NbSSe (P3m1) / PBE+D3(BJ) / unit cell volume (12 atoms) 230.9 Å³
Ni$_{2}$PdSn$_{2}$ (P3m1) / DFT (r2SCAN) / unit cell volume (Z = 1) 81.56 Å³
La$_{2}$Al$_{3}$Sn (Pmm2) / DFT (PBEsol) / unit cell volume 151.3 Å³ / number of formula units Z 1
Rh$_{2}$Pt$_{7}$B (R3m) / DFT (PBE) / unit cell volume (hexagonal axes) 433.8 Å³ / number of formula units Z 3
1T-NiTe$_{2}$ / DFT (r2SCAN) / unit cell volume 70.17 Å³ / number of atoms in the cell 3 / volume per atom 23.39 Å³
cubic perovskite CsMgCl3 (Pm-3m) / SCAN / unit cell volume 129.8 Å³ / number of atoms in the cell 5
perovskite NaSbO3 (Pnma) / DFT (r2SCAN) / unit cell volume 226.0 Å³ / number of formula units Z 4 / volume per atom 11.30 Å³
SrAg$_{2}$Ga$_{2}$ (I4/mmm) / hybrid DFT (HSE06) / unit cell volume (10 atoms) 224.0 Å³
Ca$_{3}$LaSbTe$_{3}$ (P4/nmm) / DFT (r2SCAN) / unit cell volume 534.2 Å³ / number of formula units Z 2
In5P2AsBi2 (R3m) / r²SCAN+SOC / unit cell volume (hexagonal axes, 30 atoms) 933.5 Å³
InAl4GaTe3Se3 (Cm) / r²SCAN+D3(BJ) / unit cell volume 700.6 Å³ / number of atoms in the cell 24 / volume per atom 29.19 Å³
KSn$_{2}$ (P-3m1) / DFT (r2SCAN) / unit cell volume 110.2 Å³ / number of formula units Z 1
Mo$_{4}$GaSe$_{4}$S$_{4}$ (Cm) / DFT (PBEsol) / unit cell volume (26 atoms) 479.7 Å³
PtPdGeSi (Pm) / DFT (r2SCAN) / unit cell volume 124.9 Å³ / number of atoms in the cell 8
Sc$_{4}$RhPd$_{2}$Ga (R-3m) / MACE-MPA-0 (machine-learned potential) / unit cell volume (hexagonal axes, Z = 3) 433.6 Å³
body-centered cubic SF$_{6}$ / HSE06+D3 (remark: doubtful: two programs disagree under rev-vdW-DF2) / unit cell volume (14 atoms) 191.9 Å³